Simulation summary

Calculations on AlRu$_{4}$Nb$_{3}$ (P4/mmm, tetragonal) with r2SCAN yield a V/N of 15.2 Å3/atom. With r2SCAN, we obtain for LaRhGa4Ge2 (P4/mmm) a V/N of 19.0 Å3/atom.